DFT results

We ran MEAM (force field) on 15R-SiC (space group R3m) and found that its unit-cell volume (hexagonal axes) is 310.6 Å³ and its number of formula units Z is 15.